Calculated properties

With r²SCAN, we obtain for Cr4CoNiS8 (space group No. 216) a B/G of 2.22, a longitudinal elastic wave velocity (vl) of 6.02 km/s, a transverse sound velocity of 3.19 km/s, a Debye velocity of 3.57 km/s, a θ_Debye of 411 K and a κ_min of 1.0 W/(m K).
Calculations on RhNiCoTi (space group No. 47) with r²SCAN (remark: metallic, and in good metals electrons carry most of the heat) yield a B/G of 2.01, a longitudinal elastic wave velocity (vl) of 6.18 km/s, a transverse sound velocity of 3.38 km/s, a Debye velocity of 3.77 km/s, a θ_Debye of 483 K and a κ_min of 1.3 W/(m K).
With r²SCAN, we obtain for MgPd3As (space group C2/m) (remark: metallic, and in good metals electrons carry most of the heat) a B/G of 3.09, a longitudinal elastic wave velocity (vl) of 4.45 km/s, a transverse sound velocity of 2.12 km/s, a Debye velocity of 2.38 km/s, a θ_Debye of 284 K and a κ_min of 0.77 W/(m K).
With r2SCAN+rVV10, we obtain for Al5AuTe8 (space group No. 111) a B/G of 1.93, a longitudinal elastic wave velocity (vl) of 3.48 km/s, a transverse sound velocity of 1.92 km/s, a Debye velocity of 2.14 km/s, a θ_Debye of 204 K and a κ_min of 0.42 W/(m K).
Calculations on Cu3AsSeS3 (space group No. 8) with r²SCAN yield a B/G of 2.35, a longitudinal elastic wave velocity (vl) of 5.01 km/s, a transverse sound velocity of 2.61 km/s, a Debye velocity of 2.92 km/s, a θ_Debye of 327 K and a κ_min of 0.80 W/(m K).
With r²SCAN, we obtain for Pd5SbTe (space group No. 123) (remark: metallic, and in good metals electrons carry most of the heat) a B/G of 5.47, a longitudinal elastic wave velocity (vl) of 3.97 km/s, a transverse sound velocity of 1.52 km/s, a Debye velocity of 1.72 km/s, a θ_Debye of 196 K and a κ_min of 0.57 W/(m K).
With r²SCAN, we obtain for Zn9CaSr2 (space group No. 166) (remark: metallic, and in good metals electrons carry most of the heat) a B/G of 2.37, a longitudinal elastic wave velocity (vl) of 3.84 km/s, a transverse sound velocity of 2.00 km/s, a Debye velocity of 2.23 km/s, a θ_Debye of 247 K and a κ_min of 0.60 W/(m K).
Calculations on olivine-type SnMn2Se4 with r2SCAN+rVV10 yield a B/G of 2.30, a longitudinal elastic wave velocity (vl) of 3.92 km/s, a transverse sound velocity of 2.06 km/s, a Debye velocity of 2.30 km/s, a θ_Debye of 236 K and a κ_min of 0.53 W/(m K).
With r2SCAN+rVV10, we obtain for Sn2LaSb (space group No. 123) (remark: metallic, and in good metals electrons carry most of the heat) a B/G of 2.65, a longitudinal elastic wave velocity (vl) of 3.49 km/s, a transverse sound velocity of 1.75 km/s, a Debye velocity of 1.96 km/s, a θ_Debye of 194 K and a κ_min of 0.43 W/(m K).
Calculations on MgSO4·H2O (space group No. 15) with r²SCAN yield a B/G of 1.76, a longitudinal elastic wave velocity (vl) of 6.28 km/s, a transverse sound velocity of 3.57 km/s, a Debye velocity of 3.97 km/s, a θ_Debye of 551 K and a κ_min of 1.6 W/(m K).
Calculations on Ni6HfSc5 (space group No. 71) with r²SCAN (remark: metallic, and in good metals electrons carry most of the heat) yield a B/G of 2.46, a longitudinal elastic wave velocity (vl) of 5.31 km/s, a transverse sound velocity of 2.72 km/s, a Debye velocity of 3.05 km/s, a θ_Debye of 363 K and a κ_min of 0.96 W/(m K).
Calculations on BiGaNi2Zr2 (space group No. 122) with r²SCAN yield a B/G of 1.70, a longitudinal elastic wave velocity (vl) of 5.12 km/s, a transverse sound velocity of 2.94 km/s, a Debye velocity of 3.27 km/s, a θ_Debye of 367 K and a κ_min of 0.87 W/(m K).
With r²SCAN, we obtain for RhF3 (space group Fd-3m) a B/G of 1.58, a longitudinal elastic wave velocity (vl) of 4.84 km/s, a transverse sound velocity of 2.83 km/s, a Debye velocity of 3.14 km/s, a θ_Debye of 364 K and a κ_min of 0.89 W/(m K).
With r²SCAN, we obtain for SnZr4SiC2 (space group No. 187) (remark: metallic, and in good metals electrons carry most of the heat) a B/G of 1.57, a longitudinal elastic wave velocity (vl) of 6.48 km/s, a transverse sound velocity of 3.81 km/s, a Debye velocity of 4.22 km/s, a θ_Debye of 487 K and a κ_min of 1.2 W/(m K).
Calculations on Ni6GeSi (space group No. 123) with r²SCAN (remark: metallic, and in good metals electrons carry most of the heat) yield a B/G of 2.16, a longitudinal elastic wave velocity (vl) of 6.46 km/s, a transverse sound velocity of 3.46 km/s, a Debye velocity of 3.86 km/s, a θ_Debye of 522 K and a κ_min of 1.5 W/(m K).
Calculations on CrBa3N3 (space group No. 176) with r²SCAN (remark: metallic, and in good metals electrons carry most of the heat) yield a B/G of 1.64, a longitudinal elastic wave velocity (vl) of 3.48 km/s, a transverse sound velocity of 2.02 km/s, a Debye velocity of 2.24 km/s, a θ_Debye of 233 K and a κ_min of 0.51 W/(m K).
Calculations on AuPt3Y2Ge4 (space group No. 115) with r²SCAN (remark: metallic, and in good metals electrons carry most of the heat) yield a B/G of 4.59, a longitudinal elastic wave velocity (vl) of 4.00 km/s, a transverse sound velocity of 1.64 km/s, a Debye velocity of 1.86 km/s, a θ_Debye of 208 K and a κ_min of 0.57 W/(m K).
Calculations on CaYMn2O6 (space group Pmn21) with r2SCAN+U (remark: metallic, and in good metals electrons carry most of the heat) yield a B/G of 2.40, a longitudinal elastic wave velocity (vl) of 7.53 km/s, a transverse sound velocity of 3.90 km/s, a Debye velocity of 4.36 km/s, a θ_Debye of 588 K and a κ_min of 1.7 W/(m K).
With r²SCAN, we obtain for Pd6Sr2SiB (space group No. 166) (remark: metallic, and in good metals electrons carry most of the heat) a B/G of 3.24, a longitudinal elastic wave velocity (vl) of 4.51 km/s, a transverse sound velocity of 2.11 km/s, a Debye velocity of 2.37 km/s, a θ_Debye of 269 K and a κ_min of 0.70 W/(m K).
With r2SCAN+U, we obtain for CrCo3O8 (space group No. 9) a B/G of 2.09, a longitudinal elastic wave velocity (vl) of 7.17 km/s, a transverse sound velocity of 3.88 km/s, a Debye velocity of 4.33 km/s, a θ_Debye of 605 K and a κ_min of 1.8 W/(m K).
Calculations on BaGeMoO6 (space group No. 149) with r²SCAN yield a B/G of 2.66, a longitudinal elastic wave velocity (vl) of 5.46 km/s, a transverse sound velocity of 2.73 km/s, a Debye velocity of 3.06 km/s, a θ_Debye of 374 K and a κ_min of 1.0 W/(m K).
Calculations on AgC4NH3I (space group No. 2) with r2SCAN+rVV10 yield a B/G of 3.36, a longitudinal elastic wave velocity (vl) of 2.44 km/s, a transverse sound velocity of 1.13 km/s, a Debye velocity of 1.27 km/s, a θ_Debye of 157 K and a κ_min of 0.45 W/(m K).
Calculations on BaNiIrAs2 (space group I-4m2) with r²SCAN (remark: metallic, and in good metals electrons carry most of the heat) yield a B/G of 2.20, a longitudinal elastic wave velocity (vl) of 3.84 km/s, a transverse sound velocity of 2.04 km/s, a Debye velocity of 2.28 km/s, a θ_Debye of 247 K and a κ_min of 0.58 W/(m K).
With r²SCAN, we obtain for Al9Mg2Sr3 (space group No. 71) (remark: metallic, and in good metals electrons carry most of the heat) a B/G of 1.47, a longitudinal elastic wave velocity (vl) of 5.85 km/s, a transverse sound velocity of 3.49 km/s, a Debye velocity of 3.87 km/s, a θ_Debye of 406 K and a κ_min of 0.89 W/(m K).